First-principles data

At the PBEsol level, neutral interstitial hydrogen in Mg2Hf2Ti in I4/mmm (calculated in a cell of 25 atoms) shows a near-Fermi-level density of states (DOS, window half-width ≈ 0.4 eV) of 0.704 states/eV per atom.

According to HISS, ScNi2In in Immm has a near-Fermi-level density of states (DOS, window half-width ≈ 0.4 eV) of 0.427 states/eV per atom.

According to PBEsol, a neutral nitrogen vacancy (6-fold site) in Hf3Zr3TiN8 in R-3m (calculated in a cell of 60 atoms) (remark: doubtful) has a near-Fermi-level density of states (DOS, window half-width ≈ 0.4 eV) of 0.229 states/eV per atom.

According to BLYP, Ga7N3As4 in R3m has a near-Fermi-level density of states (DOS, window half-width ≈ 0.4 eV) of 0.069 states/eV per atom.

According to r2SCAN, Ti3Nb2Ru6Al in Pmm2 (remark: doubtful: the average over energy may be far from the value at the Fermi level itself, and can even change the other way) has a near-Fermi-level density of states (DOS, window half-width ≈ 0.4 eV) of 0.452 states/eV per atom.

According to r2SCAN, a neutral arsenic vacancy (4-fold site) in Sr3Cu2Zn2As4 in P-3m1 (calculated in a cell of 33 atoms) has a near-Fermi-level density of states (DOS, window half-width ≈ 0.4 eV) of 0.157 states/eV per atom.

According to PBEsol, Ir4Ni2AlIn5 in I4/mmm has a near-Fermi-level density of states (DOS, window half-width ≈ 0.4 eV) of 0.344 states/eV per atom, a Hill shear modulus of 56.13 GPa, a VRH Young's modulus of 152.5 GPa, a c11 of 265.6 GPa, a c12 of 118.4 GPa and a c13 of 166.7 GPa.

According to mBEEF, Ba6Pt2PdAu in R3 has a near-Fermi-level density of states (DOS, window half-width ≈ 0.4 eV) of 0.616 states/eV per atom.